Computed values

AuAgYSi2 in No. 119; r²SCAN; cell volume (Z = 2) 182.9 Å³; volume per atom 18.29 Å³
MgLiCsBr4 in No. 173; r²SCAN; cell volume 1581 Å³; number of formula units Z 6; volume per atom 37.65 Å³
Pt3W in No. 139; PBE; unit cell volume (Z = 2) 124.0 Å³; volume per atom 15.50 Å³
0D PbCs4I6; PET-OMAD-S (machine-learned potential); cell volume (hexagonal axes, Z = 6) 3258 Å³
InAl4LiS4Se4 in No. 111; r²SCAN; cell volume V 328.3 Å³; number of formula units Z 1; volume per atom 23.45 Å³
Ir6ThLaB4 in No. 191; PBEsol; conventional cell volume 164.2 Å³; number of formula units Z 1
BiFrF6 in No. 148; PBEsol; cell volume (hexagonal axes) 485.0 Å³; number of formula units Z 3; volume per atom 20.21 Å³
PbSr3S4 in No. 123; r²SCAN; unit cell volume 219.0 Å³; number of formula units Z 1
SnRb2H5F in No. 107; r²SCAN; cell volume (Z = 2) 315.1 Å³
RuHfN in No. 129; PBEsol; conventional cell volume (6 atoms) 74.03 Å³
Cu2CoMgB in No. 123; BEEF-vdW; cell volume V 61.91 Å³; number of atoms in the cell 5; volume per atom 12.38 Å³
C16H4F6P2Se2 in P-1; HSE06+D3(BJ); conventional cell volume (30 atoms) 383.1 Å³
CdHg2Tl2Te4 in No. 5; PBEsol; volume of the conventional unit cell 1130 Å³; number of formula units Z 4; volume per atom 31.38 Å³
PaSmO4 in No. 141; r²SCAN; volume of the conventional unit cell 320.4 Å³; number of formula units Z 4
LuNbAl4 in F-43m; rSCAN; conventional cell volume 414.2 Å³; number of formula units Z 4; volume per atom 17.26 Å³
MgNi in No. 221; EAM (force field); cell volume (2 atoms) 33.45 Å³; volume per atom 16.73 Å³
Si3GeSn2 in No. 44; PBEsol; unit cell volume (12 atoms) 298.6 Å³; volume per atom 24.89 Å³
SrNi2GeAs in I4mm; r²SCAN; unit-cell volume (10 atoms) 177.3 Å³
CoOs4Hf5 in No. 123; vdW-DF3-opt2; volume of the unit cell 166.6 Å³; number of formula units Z 1
PtCaSi in No. 129; SCAN; conventional cell volume 120.8 Å³; number of atoms in the cell 6
WMnBr5 in No. 20; r²SCAN+U+rVV10; cell volume V 838.0 Å³; number of formula units Z 4; volume per atom 29.93 Å³
SrNi2F6 in P-31m; r²SCAN+U; unit-cell volume 125.0 Å³; number of formula units Z 1
BaAg2Sn in R-3m; MS-PBEl; volume of the conventional unit cell (hexagonal axes, 12 atoms) 345.5 Å³
Zn2Si in No. 166; r²SCAN+rVV10; volume of the conventional unit cell (hexagonal axes) 287.2 Å³; number of formula units Z 6
Mn2Co4Zn3 in P-3m1; r²SCAN; unit-cell volume 108.1 Å³; number of formula units Z 1
ZrTaCN in No. 160; PBE; cell volume V (hexagonal axes) 141.4 Å³; number of formula units Z 3; volume per atom 11.79 Å³
PdSe in No. 135; r²SCAN-L; conventional cell volume (Z = 24) 984.0 Å³
SrMnO2 in I-42d; r²SCAN+U; volume of the unit cell 245.0 Å³; number of formula units Z 4
NpSc3Li4Se8 in No. 166; r²SCAN; conventional cell volume (hexagonal axes, Z = 3) 1040 Å³; volume per atom 21.66 Å³
Ba4Pb3CrO12 in P2/m; PBE+U; cell volume (Z = 1) 308.2 Å³; volume per atom 15.41 Å³
KYSe2O8 in No. 82; r²SCAN; conventional cell volume 309.8 Å³; number of atoms in the cell 24
Y2AgGe2 in No. 127; PBEsol; conventional cell volume (Z = 2) 213.7 Å³